| Compound | Symmetry | Theory | Remark | Result |
|---|---|---|---|---|
| Sc-Zr-Ti compound ScZr₃Ti₂ | P6̄2m, hexagonal | r2SCAN | The state that began with all its spins parallel has lost its moments, and lies 25 meV per spin above this order in r2SCAN, which is far less than parallel spins do in the model. So its spins don't follow the model, and none of these values can be relied on | average spin moment per Ti atom including induced moments 0.76 μB |
| strontium cobalt oxide Sr₂Co₂O₅ | C2, monoclinic | r2SCAN | - | average spin moment per Co atom including induced moments 3.63 μB |
| LaNiTeO₆ | C2, monoclinic | r2SCAN+U | - | average spin moment per Ni atom including induced moments 1 μB |
| ErCrTeO6 | P-31c | r2SCAN+U | - | average spin moment per Cr atom including induced moments 3 μB |